[r²SCAN+rVV10 shifted to the HSE06 gap] monoclinic FrBaSbS4 [P2_1/m]: energy at which direct absorption first reaches 1 per micrometre = 3.14 eV, calculated absorption onset relative to the band gap = 0.04 eV, energy at which direct absorption first reaches 10 per micrometre = 3.63 eV, coefficient of direct absorption for 589 nm light = 0.00 per μm, ideal PCE at 0.5 μm absorber thickness (direct transitions only) = 3.1 %
[HSE06] triclinic C14H28N2O4 [P-1]: calculated bandgap energy = 4.01 eV
[r2SCAN] rhombohedral Mg3Si9B36C [R3m]: magnesium phonon band centre = 132 cm^-1, silicon phonon band centre = 383 cm^-1, boron phonon band centre = 699 cm^-1, carbon phonon band centre = 789 cm^-1
[r2SCAN] YBi(AsO4)2 [I-4m2]: C11 = 226 GPa, C12 = 40.9 GPa, C13 = 91.5 GPa, C33 = 309 GPa, C44 = 50.9 GPa, C66 = 13.5 GPa
[r2SCAN] rhombohedral Hf2GeSb [R3m]: imaginary part of the dielectric constant due to interband transitions at 0.5 eV = 16, imaginary part of the dielectric constant due to interband transitions at 0.75 eV = 10, imaginary part of the dielectric constant due to interband transitions at 1 eV = 16, imaginary part of the dielectric constant due to interband transitions at 1.25 eV = 19, imaginary part of the dielectric constant due to interband transitions at 1.5 eV = 19, imaginary part of the dielectric constant due to interband transitions at 2 eV = 17
[r²SCAN with HSE06 band edges] rhombohedral ScInO3 [R-3], Sn(In): unpaired electron count at charge +1 = 0.00, unpaired electron count at charge 0 = 1, unpaired electron count at charge -1 = 0.00
[r2SCAN] triclinic CaTiSiGeO7 [P1]: volume per atom = 12.0 Å³ per atom
[r²SCAN+rVV10] monoclinic Li5Cd2In2Bi5 [C2/m]: formation enthalpy = -0.27 eV atom⁻¹
[HSE06+SOC] orthorhombic-I ZrO2 [Pbca], holes: maximum PF/τ at 300 K = 13 ×10¹⁰ W/(m K² s), maximum PF/τ at 600 K = 24 ×10¹⁰ W/(m K² s), maximum PF/τ at 900 K = 33 ×10¹⁰ W/(m K² s)
[PET-OMAD-S (machine-learned potential)] Ti2NiPtGe2 [P-4m2]: volume per atom = 16.0 Å³ per atom
[r²SCAN+rVV10] trigonal KYMgBr6 [P-31c]: average K Bader charge = 0.86 e, average Y Bader charge = 2.10 e, average Mg Bader charge = 1.72 e, average Br Bader charge = -0.78 e
[r²SCAN+D4] monoclinic As2SSe2 [C2/m]: reflectivity at 589 nm = 43.84 %, n(589 nm) = 4.321, absorption index k at 589 nm = 1.569, n(193 nm) = 1.332, absorption index k at 193 nm = 2.030 [lab value: As2SSe2 (amorphous): refractive index = 2.7 (at 1550 nm)]
[HSE06] alpha-quartz germania, Va(O)–Va(Ge) center (remark: the host may rearrange around v_Ge–v_O(-4); v_Ge–v_O(-4) may not be converged; v_Ge–v_O can rearrange into a lower defect): metastable (3-/4-) CTL above the VBM = 5.12 eV, metastable (3-/4-) CTL below the CBM = 0.35 eV
[r2SCAN] tetragonal CdIn2GeN4 [I-42m], at 600 kelvin: phonon thermal conductivity along the a axis = 16 W/(m K), lattice thermal conductivity along the b axis = 16 W/(m K), c-axis lattice thermal conductivity = 14 W/(m K)
[r2SCAN] orthorhombic CaYPdZn [Amm2]: imaginary part of the dielectric constant due to interband transitions at 3 eV = 5.1, imaginary part of the dielectric constant due to interband transitions at 5 eV = 4.5
[PBEsol] tetragonal Ti2Si [I4/mcm], (111) surface: WF = 3.97 eV
[r2SCAN] Ca2NiGa3 [Cm]: C11 = 80.0 GPa, C12 = 41.2 GPa, C13 = 36.7 GPa, C22 = 131 GPa, C23 = 42.2 GPa, C33 = 101 GPa
[PBEsol] cubic Cs2PoI6 [Fm-3m]: mean electronic dielectric constant ε_∞ = 5.506, orientationally averaged refractive index in the long-wavelength limit = 2.346, linear birefringence (e-ray index minus o-ray index) = 0.000
[r2SCAN] α-niobium oxyphosphate: C11 = 212 GPa, C12 = -36.2 GPa, C13 = 23.8 GPa, C33 = 105 GPa, C44 = 42.7 GPa, C66 = 63.2 GPa
[r²SCAN+rVV10] monoclinic AuInI4 [P2_1/m]: bulk modulus B_0 = 9 GPa
[r2SCAN] orthorhombic Ba2SrO3 [Fddd]: shortest Sr–O distance = 2.63 angstrom, shortest Ba–O distance = 2.67 angstrom
[r²SCAN+rVV10] melt-quenched amorphous Sb–Te–Se (25 at.% Sb, 38 at.% Te and 37 at.% Se) (remark: a learned potential made the glass): constant-volume specific heat (harmonic approximation, 100 K) = 0.187 kJ/(kg K), constant-volume specific heat (harmonic approximation, 150 K) = 0.208 kJ/(kg K), constant-volume specific heat (harmonic approximation, 200 K) = 0.217 kJ/(kg K), constant-volume specific heat (harmonic approximation, 250 K) = 0.222 kJ/(kg K), constant-volume specific heat (harmonic approximation, 300 K) = 0.224 kJ/(kg K), constant-volume specific heat (harmonic approximation, 400 K) = 0.227 kJ/(kg K)
[r2SCAN] tetragonal KAuC2 [P4/mmm]: distance to the convex hull = 310 meV per atom, atomisation energy per atom = 4.75 eV atom⁻¹, ρ_calc = 4.60 g/cc, formation energy with SOC = 0.123 eV atom⁻¹
[r2SCAN] tetragonal LuNi2B2C (lutetium nickel borocarbide) [I4/mmm]: colour parameter L* = 76, a* = 4, CIELAB yellow-blue coordinate b* = 2, C* (CIELAB color) = 5
[r2SCAN] Ba5Pd2Ga [I4/mcm] (remark: metallic, and in good metals electrons carry most of the heat): bulk modulus divided by modulus of rigidity = 2.48, longitudinal speed of sound = 2.56 km s⁻¹, transverse wave speed c_T = 1.31 km s⁻¹, average acoustic velocity = 1.47 km s⁻¹, Debye temperature θ_D = 131 K, minimum lattice thermal conductivity = 0.26 W/(m K)
[r2SCAN] cubic MgHfAuZn [F-43m]: lowest zone-center optical phonon frequency (negative if imaginary) = 96.14 cm^-1
[r²SCAN+rVV10] Fm-3m ScS(100) on P63/mmc V2GaC(0001): work of separation = 2.60 J/m², shortest distance across the interface = 2.41 angstrom, contact potential = -2.11 eV
[r²SCAN+rVV10] cubic ordered Ge0.125Si0.875 [P-43m], (110) surface: depth of the valence band maximum below the vacuum level in semilocal DFT = 5.24 eV, surface electron affinity χ from a semilocal functional = 4.70 eV
[PBEsol] tetragonal TiMoSi [P4/nmm]: lowest zone-center optical phonon frequency (negative if imaginary) = 144.5 cm^-1
[r2SCAN] tetragonal Ta2MnNi6Ga3 [I4/mmm]: formation enthalpy = -0.35 eV atom⁻¹
[r2SCAN] tetragonal HfNbF6 [I4/mmm]: calculated bandgap energy = 0.00 eV
[r²SCAN+rVV10 with HSE06 band edges] P4/nmm CuMnAs(100) on P-3m1 CaMg2As2(0001) (remark: this method failed a lab check: a barrier's change between two metals on one substrate): Schottky barrier height for electrons = 0.74 eV, Schottky barrier height for holes = 1.10 eV